Calculated properties

Ca₆AsP₂I₃ in C2/m
functional: r2SCAN+rVV10
Pugh's ductility index (B/G): 1.53
longitudinal sound velocity: 4.44 km s⁻¹
transverse sound velocity: 2.62 km s⁻¹
average speed of sound: 2.91 km s⁻¹
θ_Debye: 280 K
lower limit of lattice thermal conductivity: 0.56 W m⁻¹ K⁻¹

CaAl3 in R-3m
functional: linear response in PBEsol
electron-phonon coupling constant: 0.47

Hg₄SSeTe₂ in P3m1
functional: DFT (r2SCAN)
frequency of the lowest Γ-point optical mode (negative values denote imaginary frequencies): 14.33 cm-1

6R-tantalum diselenide, -1% axial strain in the [112̄0] direction
functional: r2SCAN+D3(BJ)
average lateral strain: 0.202 %

Ni₂₁In₂P₆ in Fm3̄m
functional: DFT (r2SCAN)
theoretical energy gap: 0.00 eV

Y₂MnPt₄Ga₃ in P4̄m2
functional: DFT (r2SCAN)
ρλ figure of merit along the worst transport axis: 35.3 ×10⁻¹⁶ Ω m²

K2TlTaSe4 in I-42m
functional: DFT-PBEsol
frequency of the lowest Γ-point optical mode (negative values denote imaginary frequencies): 39.11 cm-1
average ε_∞: 5.649
zero-frequency electronic refractive index (directional average): 2.377
birefringence (n_e − n_o): 0.423

Dy₂Rh₃Sn₅ in Cmc2₁
functional: DFT (r2SCAN)
dysprosium 5d occupation number per atom: 2.2
occupied Dy 5d band center relative to the Fermi level: -2.54 eV
rhodium 4d occupation number per atom: 8.5
occupied Rh 4d band center relative to the Fermi level: -2.49 eV
tin 5s occupation number per atom: 1.3
occupied Sn 5s band center relative to the Fermi level: -7.72 eV